Simulation summary

Crystal & Space group & System & Method & Result \\
\hline
Hf4Nb2O13 & Ima2, #46 & treated as non-magnetic & r2SCAN meta-GGA & volume 10.6 Å³/atom \\
TaPt2 & Immm, #71 & [100]–[010] shear strain: +2.4% & TM & density of states N(E) averaged over approximately E_F ± 0.2 eV 0.513 states/eV per atom; average Fermi velocity 6.152 10⁵ m/s; energy relative to the unstrained structure 4.744 meV/atom; τ 4.066 GPa \\
BaZn2(PO4)2 & P21/c, #14 & - & r2SCAN meta-GGA & bulk/shear modulus ratio 2.65; speed of longitudinal sound waves 4.85 km s⁻¹; transverse acoustic velocity 2.43 km s⁻¹; average elastic wave velocity v_m 2.73 km s⁻¹; θ_D 331 K; minimum lattice thermal conductivity 0.90 W m-1 K-1 \\
ThNiSi & I41md & - & r2SCAN meta-GGA & total DOS at the Fermi energy calculated with SOC 0.78 per eV per atom \\
C3H4LiN7O & P-1, #2 & - & r²SCAN+rVV10 & hole effective mass along a 1.5 m0 \\
CaIn2Sn2 & Cmcm, #63 & - & r2SCAN meta-GGA & minimum In–In interatomic distance 3.26 angstrom; Ca–Sn nearest-neighbor distance 3.27 angstrom; minimum Sn–Sn interatomic distance 3.27 angstrom \\
MgZnSeS & R3m, #160 & - & r2SCAN meta-GGA & effective longitudinal optical phonon frequency 40 meV \\
NiGa2Al6 & P-62m, #189 & - & r2SCAN meta-GGA & plasma frequency ω_p 6.57 eV; root-mean-square Fermi velocity 12.0 ×10⁵ m/s; ρ_0λ product 14.1 ×10⁻¹⁶ Ω m²; ω_p,min 5.25 eV; Drude plasma energy (maximum over directions) 8.62 eV; product of resistivity and electron mean free path along the most favourable axis 8.39 ×10⁻¹⁶ Ω m² \\